DFT results

r2SCAN+rVV10 gives HgP2N4 [Ama2, no. 40] an energy of formation of -0.3 eV/atom.